Simulation summary

## CaAg3Zn (I4mm)
r2SCAN results
formation energy: -0.16 eV/atom